Calculated properties

Crystal, Space group, System, Theory, Remark, Theoretical energy band gap [eV], observed
Mg2Sb, I4/mmm, -, hybrid DFT (HSE06), -, 0.00, -
Sr2Ca6Ir, Fm-3m, -, DFT (r2SCAN), -, 0.00, -
Ba2Bi2O2S3, C2/m, -, DD-r2SCANH, -, 2.60, -
B1 GaN, -, -, hybrid DFT (HSE06), -, 1.90, "GaN (2H, P63mc): band gap 3.44 eV (direct)"
DyMoO4Br, P-1, -, hybrid DFT (HSE06), 4f levels left out, 2.93, -
palladium zinc selenide (Pd5ZnSe), P4/mmm, -, hybrid DFT (HSE06), -, 0.00, -
Sc3Ir2Co intermetallic, P-3m1, "(10-10) facet, 7.7 Å film", DFT (r2SCAN), -, 0.00, -
MgIn2Po4(101) surface, I-42m, 5.7 Å film, r2SCAN+D3(BJ)-ATM, -, 1.12, -